Computed values

Compound & Symmetry & System & Theory & Sommerfeld coefficient [mJ/(mol K²)] \\
\hline
PdCoB₂ & Pmc2₁ & 1 + 1 superlattice & PBEsol+DMFT & 6.796 \\
Pd₂ZrSr & P4/mmm & -1% biaxial strain in the (001) plane & PBEsol+DMFT & 5.740 \\
AlIrRhTa & Pmmm & - & PBEsol+DMFT & 6.892 \\
Pt3Pd & Pm-3m & on the lattice of Pt3Ag & PBEsol+DMFT & 18.640 \\
HfTaCoSi2 & I-4m2 & - & PBEsol+DMFT & 20.655 \\
CoRh4 & I4/m & - & PBEsol+DMFT & 33.020 \\
NbTa₂N₃ & Ima2 & - & PBEsol+DMFT & 1.344 \\
Al₂Co₂Ti & R3m & - & PBEsol+DMFT & 24.555 \\
FeGaAl & I4mm & - & PBEsol+DMFT & 2.154 \\
Co₆BGe₂ & P-62m & - & PBEsol+DMFT & 67.653 \\
Cu₆Ni₅Rh(001) & P2/m & 6.1 Å film & PBEsol+DMFT & 180.7 \\
PtPdRb₂O₄(010) & Amm2 & 7.3 Å film & PBEsol+DMFT & 30.552 \\
TiZrLa₂Ge₂ & Immm & - & PBEsol+DMFT & 26.862 \\
NiHf₆As₂ & P-62m & - & PBEsol+DMFT & 13.806 \\
SnNi₂Te₂ & - & freestanding sheet, two layers, turned 180°, Te over Sn & PBEsol+DMFT & 8.425 \\
Pt₄Ru & I4/m & - & PBEsol+DMFT & 20.445 \\